* Ti2Sc2O7 (C2/m): r2SCAN+rVV10 theoretical minimum direct band gap 4.341 eV
* Mo2La3O10 (P1): r2SCAN+U (remark: without LO-TO splitting) maximum zone-center phonon frequency (no LO-TO splitting) 838 1/cm
* Zn-for-Ga substitution at the Pd/GaN interface, Pd(001) on GaN(0001), 1.42 × 10¹⁴ atoms per square centimeter: HSE (remark: the cell has a built-in field; a lone dopant may differ; an idealized interface; the same calculation in r2SCAN failed its lab check on Si and Ge) electron barrier height 1.93 eV, ΦBp 1.26 eV
* F-43m InSb(110) on P-4m2 Si3Ge(112) [diamond structure (110)]: r2SCAN+rVV10 W_sep 1.39 J/m2, shortest interatomic distance across the interface 2.56 Å, dipole potential step across the interface -0.631 eV